Simulation summary

DFT-r2SCAN run on epsilon-ZrH₂ [No. 139] finished: highest phonon energy = 170 meV
PBEsol on HSE06 bands with spin–orbit coupling run on HfSe3 [P21/m], electrons finished: highest phonon energy = 38 meV
DFT-r2SCAN run on HfCuSiAs [P4/nmm] finished: highest phonon energy = 43 meV